crystal; symmetry; system; functional; result
LuAuS₂; P6₃/mmc; -; r2SCAN+rVV10; E(VB) − E(VB−1) 0.00 eV
Ti₂Ru₃Al; P4/mmm; (001) in-plane biaxial strain of +1.2%; HSE06; lowest ω_opt(Γ) (< 0 if imaginary) 117.8 1/cm
PdSi₃P₂; P1; -; HSE06 with spin–orbit coupling; "ni(300 K) 7.5e+15 cm^-3; ni(600 K) 8.3e+17 cm^-3; ni(900 K) 5.7e+18 cm^-3"
CsCr3S3; P63/m; -; r²SCAN; "nearest-neighbour bond length d(Cr–S) 2.40 angstrom; nearest-neighbour bond length d(Cs–S) 3.63 angstrom"